Calculated properties

Fe7Ru (Im-3m) by PBEsol => conventional cell volume (Z = 2) 184.5 Å³
Pb₂ZrCrO₆ (#25) by PBE+U => conventional cell volume 139.0 Å³, number of formula units Z 1
LaCuIrGe₂ (#119) by r²SCAN => conventional cell volume 186.0 Å³, number of atoms in the cell 10, volume per atom 18.60 Å³
TiIrRhAl (#119) by HSE06 => conventional cell volume (8 atoms) 111.9 Å³
K3LiNiO4 (C2/c) by r²SCAN+U => conventional cell volume 546.1 Å³, number of atoms in the cell 36, volume per atom 15.17 Å³
Y₄N₂Te₃ (#12) by r²SCAN => conventional cell volume 473.8 Å³, number of formula units Z 2
PbHg4SeTe4 (R3m) by PBEsol => conventional cell volume (hexagonal axes, 30 atoms) 1057 Å³
Nb₅CuB₃ (#140) by r²SCAN => conventional cell volume (72 atoms) 940.3 Å³, volume per atom 13.06 Å³